First-principles data

zincblende beryllium telluride was studied in HSE06 with spin-orbit coupling where it matters, at 300 K, where its m*$_{DOS}$,h (HSE06) equals 0.64 m_e.
Within r2SCAN, Ca$_2$Ti$_7$O$_{16}$ (space group #148) (T/K = 300) is found to have a median heat-carrier MFP of 12 nm, a v$_{median}$ of heat-carrying phonons of 4.5 km s⁻¹ and a median lifetime of the phonons responsible for heat conduction of 2.2 ps.
Zr$_3$Au$_2$Al (space group #123) was studied in r2SCAN, where its electron occupation of the 4d subshell per zirconium atom equals 3.2, its barycentre of the filled part of the Zr 4d band referenced to the Fermi energy equals -1.91 eV, its electron occupation of the 5d subshell per gold atom equals 9.5, its barycentre of the filled part of the Au 5d band referenced to the Fermi energy equals -5.11 eV, its electron occupation of the 3p subshell per aluminum atom equals 2.3 and its barycentre of the filled part of the Al 3p band referenced to the Fermi energy equals -2.60 eV.
Neutral V$_{Se}$ in YScAsSe (space group #160) (supercell size: 52 atoms) was studied in PBEsol, where its density of states N(E) averaged over approximately E$_F$ ± 0.4 eV equals 0.490 states/eV per atom.
MoS$_2$ (0001) (R3m)/Ga$_2$O$_3$ (0001) (R$\bar{3}$c) was studied in r2SCAN+rVV10, where its work per unit area to separate the interface into two free surfaces equals 0.44 J/m², its shortest interatomic distance across the interface equals 2.80 Å and its interface dipole potential step ΔV equals -0.48 eV.
Within r2SCAN+rVV10, Cs$_2$KCmI$_6$ (space group #225) is found to have a magnetic moment per Cm site of 6.80 Bohr magnetons.
Within r2SCAN+rVV10, Ba$_3$CeScS$_6$ (space group #167) is found to have a formation energy per atom of -2.46 eV/atom.
Within r2SCAN, the 99Ru Mössbauer spectrum of EuRuGe (space group P4/nmm) is found to have a Ru isomer shift relative to Ru metal of -0.42 mm/s, a signed quadrupole coupling constant (QCC) of Ru of 0.56 mm/s, a zz component of the Ru electric-field-gradient tensor in its principal axis system of 7.18 ×10²¹ V/m² and a η$_Q$(Ru) of 0.00.
Within r2SCAN, HfAgGa2 (space group P4/mmm) is found to have a second-order elastic constant C$_{11}$ of 174 GPa, a second-order elastic constant C$_{12}$ of 97.3 GPa, a second-order elastic constant C$_{13}$ of 84.7 GPa, a second-order elastic constant C$_{33}$ of 188 GPa, a second-order elastic constant C$_{44}$ of 64.9 GPa and a second-order elastic constant C$_{66}$ of 69.4 GPa.
Within r2SCAN with HSE06 band edges, Al on C's site in LiB13C2 (space group Imma) (in the growth that favours it most) is found to have a formation energy in the +3 charge state with the Fermi level at the valence band maximum of 2.71 eV, a formation energy in the +2 charge state with the Fermi level at the valence band maximum of 2.14 eV, a formation energy in the +1 charge state with the Fermi level at the valence band maximum of 1.81 eV, a formation energy in the 0 charge state with the Fermi level at the valence band maximum of 3.04 eV and a formation energy in the -1 charge state with the Fermi level at the valence band maximum of 5.31 eV.
Within r2SCAN+U, MgNi$_4$O$_8$ (space group #166) (T/K = 300) is found to have a lattice thermal conductivity (k$_L$) of 31 W/mK, an isotopically pure lattice thermal conductivity of 32 W/mK, a lattice thermal conductivity of a polycrystal with 100 nm grains of 15 W/mK, a thermal diffusivity due to phonons of 11 mm²/s, an isochoric heat capacity Cv of 2.76 MJ/(m³ K) and an anharmonic phonon line width in % of frequency (heat-capacity-weighted average) of 0.58.
V$_{Si}$-mediated As$_{Si}$ diffusion in 3C-silicon carbide (charge state +1) was studied in r2SCAN (remark: With closed shells: In r2SCAN the search met a form with two or more host atoms on other elements' sites, 2.7 eV under the path's top; only the highest hops were relaxed with spin polarisation; At the saddle of hop 3, ⟨S²⟩ is above 1, so a quintet or higher spin is mixed in too; At the saddle of hop 3 the triplet is lower still, by 0.04 eV, so the defect may change its spin there; At the saddle of hop 2, ⟨S²⟩ is above 1, so a quintet or higher spin is mixed in too; At the saddle of hop 2, a fresh start with opposite moments came out 0.13 eV above the relaxed run, with a largest force of 0.38 eV/Å), where its highest transition-state energy among solute hops equals 6.18 eV.